DFT results

r2SCAN gives Ge 3d core-level photoemission in Zr2Fe3Ge [P6_3/mmc] (reference: germanium, in space group 227) a binding energy with respect to EF of 28.49 eV, a core-level shift of -0.87 eV, a core-level shift excluding final-state screening of -0.62 eV and a core-hole screening contribution to the binding energy shift of -0.25 eV.
r2SCAN predicts that Mn 2p core-level photoemission in MnPdGe [P-62m] (reference: ferromagnetic MnP, in space group 62) has a binding energy with respect to EF of 638.87 eV, a core-level shift of 0.17 eV, a core-level shift excluding final-state screening of -0.20 eV and a core-hole screening contribution to the binding energy shift of 0.38 eV.
r2SCAN gives Ge 3d core-level photoemission in orthorhombic NiGe (reference: germanium, in space group 227) a binding energy with respect to EF of 28.98 eV, a core-level shift of -0.38 eV, a core-level shift excluding final-state screening of -0.03 eV and a core-hole screening contribution to the binding energy shift of -0.35 eV.
r2SCAN gives Hf 4f core-level photoemission in Hf6CO [P-31c] (reference: hafnium, in space group 194) a binding energy with respect to EF of 14.13 eV, a core-level shift of -0.07 eV, a core-level shift excluding final-state screening of -0.22 eV and a core-hole screening contribution to the binding energy shift of 0.15 eV.